{"compound": "scheelite-type SrMoO4", "space_group": "I41/a", "system": "N on O's site", "method": "r2SCAN with HSE06 band edges", "remark": "further charges may be stable", "zero phonon line (electron capture at charge 0) [eV]": 2.79, "relaxation energy (electron capture at charge 0) [eV]": 0.90, "mean phonon energy (electron capture at charge 0) [meV]": 74, "lower bound on the Huang Rhys factor (electron capture at charge 0)": 12.2, "emission peak if radiative (electron capture at charge 0) [eV]": 1.89}
{"compound": "cubic ZnS", "system": "Si atom occupying a S lattice site (SiS)", "method": "HSE06", "zero phonon line (hole capture at charge -1) [eV]": 1.82, "relaxation energy (hole capture at charge -1) [eV]": 0.47, "mean phonon energy (hole capture at charge -1) [meV]": 24, "lower bound on the Huang Rhys factor (hole capture at charge -1)": 19.3, "classical barrier to nonradiative capture (hole capture at charge -1) [eV]": 0.98, "emission peak if radiative (hole capture at charge -1) [eV]": 1.35}
{"compound": "3C-SiC", "system": "Pt at an interstitial site (Ptᵢ)", "method": "DD-RSH-CAM", "remark": "further charges may be stable", "zero phonon line (hole capture at charge 0) [eV]": 1.36, "relaxation energy (hole capture at charge 0) [eV]": 0.32, "mean phonon energy (hole capture at charge 0) [meV]": 71, "lower bound on the Huang Rhys factor (hole capture at charge 0)": 4.5, "classical barrier to nonradiative capture (hole capture at charge 0) [eV]": 0.85, "emission peak if radiative (hole capture at charge 0) [eV]": 1.04}
{"compound": "Ge₃F₈", "space_group": "P2₁/c", "system": "F vacancy (VF), reduced coordinates (0.33, 0.19, 0.04), position 4e", "method": "r2SCAN+rVV10 with HSE06 band edges", "zero phonon line (hole capture at charge 0) [eV]": 3.27, "relaxation energy (hole capture at charge 0) [eV]": 2.59, "mean phonon energy (hole capture at charge 0) [meV]": 40, "lower bound on the Huang Rhys factor (hole capture at charge 0)": 65.3, "classical barrier to nonradiative capture (hole capture at charge 0) [eV]": 0.04}